Crystal & Symmetry & Theory & Mean imaginary part of the interband dielectric function from 800 to 2500 nm \\
\hline
orthorhombic ScZr2Ni4Si4 & Immm & r2SCAN meta-GGA & 25 \\
La2MgNi3Sn4 & P-4m2 & r2SCAN meta-GGA & 23 \\
orthorhombic ScTiIr & Pnma & r2SCAN meta-GGA & 27 \\
monoclinic Hf3Pd2Ga4 & C2/m & r2SCAN meta-GGA & 36 \\
LaNi3PdB & P6/mmm & r2SCAN meta-GGA & 36 \\
TiCoB & P-62m & r2SCAN meta-GGA & 29 \\
monoclinic Y4NiTe2Se & P2/m & r2SCAN+rVV10 & 16 \\
tetragonal Sr2MgIn3Al4 & P-4m2 & r2SCAN meta-GGA & 22 \\